- Sr₂PaP₃ in Immm: r2SCAN+rVV10 cell volume V (Z = 2) 316.3 Å³
- TiV2Ta3Ge3 in Amm2: PET-OMat-S (machine-learned potential) cell volume V 284.1 Å³, number of atoms in the cell 18
- MgIn₂Te₄ in R3̄m: r2SCAN+rVV10 cell volume V (hexagonal axes) 717.4 Å³, number of atoms in the cell 21
- Ta₆TiV₃Ag₂ in I4mm: PBEsol cell volume V (24 atoms) 390.4 Å³, volume per atom 16.27 Å³
- YAl₄ in Imma: PBEsol cell volume V (20 atoms) 372.5 Å³
- SnGeSi₃ in R3m: PBEsol cell volume V (hexagonal axes) 695.4 Å³, number of formula units Z 6
- B20 ReSi: r2SCAN0 cell volume V 106.2 Å³, number of formula units Z 4
- D024 ZrPt₃ in P6₃/mmc: r²SCAN cell volume V 260.5 Å³, number of atoms in the cell 16